Simulation summary

Calculations on Sr6Y2Al4O15 in C2 with DFT-r2SCAN yield an elastic constant C46 of 3.7 GPa. Calculations on AlCaGa2Zn in I-4m2 with DFT-r2SCAN yield an elastic constant C11 of 138 GPa, an elastic constant C12 of 25.9 GPa, an elastic constant C13 of 31.4 GPa, an elastic constant C33 of 163 GPa, an elastic constant C44 of 58.3 GPa and an elastic constant C66 of 37.7 GPa. Calculations on BaSb2 in P21/m with r2SCAN+rVV10 yield an elastic constant C11 of 59.4 GPa, an elastic constant C12 of 27.1 GPa, an elastic constant C13 of 25.9 GPa, an elastic constant C22 of 70.9 GPa, an elastic constant C23 of 22.7 GPa and an elastic constant C33 of 38.3 GPa. Calculations on Mg5SbY6 in Cmmm with DFT-r2SCAN yield an elastic constant C44 of 46.3 GPa, an elastic constant C55 of 49.0 GPa and an elastic constant C66 of 12.7 GPa. Calculations on Ni3Sn2 in R-3m with DFT-r2SCAN yield an elastic constant C11 of 232 GPa, an elastic constant C12 of 114 GPa, an elastic constant C13 of 77.2 GPa, an elastic constant C33 of 198 GPa, an elastic constant C44 of 53.3 GPa and an elastic constant C14 of -2.9 GPa. Calculations on Mn2O11Si4 in P-1 with r2SCAN+U yield an elastic constant C45 of 10.8 GPa, an elastic constant C46 of 1.4 GPa and an elastic constant C56 of -8.2 GPa. With DFT-r2SCAN, we obtain for Ag2F8PdSn in P-1 an elastic constant C11 of 32.1 GPa, an elastic constant C12 of 26.7 GPa, an elastic constant C13 of 26.2 GPa, an elastic constant C22 of 42.3 GPa, an elastic constant C23 of 33.6 GPa and an elastic constant C33 of 79.9 GPa. Calculations on NaP2S6Sc in Fdd2 with DFT-r2SCAN yield an elastic constant C11 of 15.4 GPa, an elastic constant C12 of 11.1 GPa, an elastic constant C13 of 11.2 GPa, an elastic constant C22 of 27.1 GPa, an elastic constant C23 of 14.9 GPa and an elastic constant C33 of 62.8 GPa. With DFT-r2SCAN, we obtain for Rh3Ir5 in P4/mmm an elastic constant C11 of 649 GPa, an elastic constant C12 of 151 GPa, an elastic constant C13 of 230 GPa, an elastic constant C33 of 552 GPa, an elastic constant C44 of 242 GPa and an elastic constant C66 of 168 GPa. With r2SCAN+rVV10, we obtain for AuAsSe4 in P-1 an elastic constant C24 of 7.5 GPa, an elastic constant C25 of -8.0 GPa, an elastic constant C26 of -9.5 GPa, an elastic constant C34 of 6.2 GPa, an elastic constant C35 of -11.0 GPa and an elastic constant C36 of -11.8 GPa. With DFT-r2SCAN, we obtain for Nb2S3 in C2/m an elastic constant C46 of -35.2 GPa. Calculations on MgPrSi2 in I4_1/amd with DFT-r2SCAN yield an elastic constant C11 of 141 GPa, an elastic constant C12 of 39.9 GPa, an elastic constant C13 of 38.1 GPa, an elastic constant C33 of 185 GPa, an elastic constant C44 of 54.5 GPa and an elastic constant C66 of 60.7 GPa. Calculations on MgHg4Se5 in I-4m2 with r2SCAN+rVV10 yield an elastic constant C11 of 72.1 GPa, an elastic constant C12 of 30.6 GPa, an elastic constant C13 of 46.7 GPa, an elastic constant C33 of 60.5 GPa, an elastic constant C44 of 20.6 GPa and an elastic constant C66 of 7.2 GPa. With DFT-r2SCAN, we obtain for Na4Ga3Ge3O12Br in P-43n an elastic constant C11 of 75.2 GPa, an elastic constant C12 of 47.2 GPa and an elastic constant C44 of 26.4 GPa. Calculations on C3Hf4Sn in P6_3/mmc with DFT-r2SCAN yield an elastic constant C11 of 375 GPa, an elastic constant C12 of 88.9 GPa, an elastic constant C13 of 97.2 GPa, an elastic constant C33 of 337 GPa and an elastic constant C44 of 126 GPa. With DFT-r2SCAN, we obtain for CuHf2Zn3 in Pmm2 an elastic constant C11 of 164 GPa, an elastic constant C12 of 94.2 GPa, an elastic constant C13 of 91.7 GPa, an elastic constant C22 of 236 GPa, an elastic constant C23 of 68.0 GPa and an elastic constant C33 of 238 GPa. Calculations on Ge4Rh5Sr2 in Fmmm with DFT-r2SCAN yield an elastic constant C11 of 222 GPa, an elastic constant C12 of 56.3 GPa, an elastic constant C13 of 97.4 GPa, an elastic constant C22 of 148 GPa, an elastic constant C23 of 90.9 GPa and an elastic constant C33 of 201 GPa. With DFT-r2SCAN, we obtain for CeRh3 in Pm-3m an elastic constant C11 of 272 GPa, an elastic constant C12 of 143 GPa and an elastic constant C44 of 84.4 GPa. With DFT-r2SCAN, we obtain for CoNZr3 in Cmcm an elastic constant C11 of 299 GPa, an elastic constant C12 of 97.1 GPa, an elastic constant C13 of 93.0 GPa, an elastic constant C22 of 263 GPa, an elastic constant C23 of 101 GPa and an elastic constant C33 of 287 GPa. With DFT-r2SCAN, we obtain for Rh4Sb4Sr3 in Immm an elastic constant C44 of 32.8 GPa, an elastic constant C55 of 31.3 GPa and an elastic constant C66 of 17.5 GPa. Calculations on NbO5Se in P1 with r2SCAN+rVV10 yield an elastic constant C44 of 55.3 GPa, an elastic constant C55 of 47.3 GPa, an elastic constant C66 of 14.0 GPa, an elastic constant C14 of -2.6 GPa, an elastic constant C15 of -3.4 GPa and an elastic constant C16 of 8.7 GPa. Calculations on AlO4Ta in C2/m with DFT-r2SCAN yield an elastic constant C44 of 72.2 GPa, an elastic constant C55 of 76.6 GPa, an elastic constant C66 of 68.7 GPa, an elastic constant C15 of -4.1 GPa, an elastic constant C25 of -14.9 GPa and an elastic constant C35 of -0.4 GPa. With DFT-r2SCAN, we obtain for Pt3Rh3Sn2 in Pmmm an elastic constant C11 of 333 GPa, an elastic constant C12 of 165 GPa, an elastic constant C13 of 175 GPa, an elastic constant C22 of 334 GPa, an elastic constant C23 of 171 GPa and an elastic constant C33 of 326 GPa. Calculations on AlBa3N3 in P6_3/m with DFT-r2SCAN yield an elastic constant C11 of 45.4 GPa, an elastic constant C12 of 12.8 GPa, an elastic constant C13 of 39.2 GPa, an elastic constant C33 of 89.0 GPa and an elastic constant C44 of 23.3 GPa.